First-principles data

r²SCAN+U gives hexagonal rubidium hexafluoromanganate(IV) a mass per unit volume of 3.89 g/cm³ and a ΔE vs. competing phases of -62 meV atom⁻¹. In experiments on it, the density is 3.98 g/cm³ (hexagonal, K2MnF6 type, X-ray density).

r2SCAN meta-GGA gives MgB2O4 in I41/acd a mass per unit volume of 1.73 g/cm³, a ΔE vs. competing phases of 150 meV atom⁻¹ and a cohesive energy E_c of 6.25 eV atom⁻¹.

r2SCAN meta-GGA gives Th₂MnFeCo₂Si₄ in P4̄m2, no. 115 a mass per unit volume of 8.14 g/cm³, a ΔE vs. competing phases of 4 meV atom⁻¹, a cohesive energy E_c of 5.45 eV atom⁻¹ and a total density of states (TDOS) at E_F of 0.34 per eV per atom.

r2SCAN meta-GGA gives CaBeZn₂S₄ in I4̄2m, no. 121 a mass per unit volume of 3.178 g/cm³, a mean NN distance of 2.248 Å, an a of 5.755 Å, a unit-cell parameter c of 9.721 Å and an average Ca-site bond length (4 nearest neighbors) of 2.690 Å.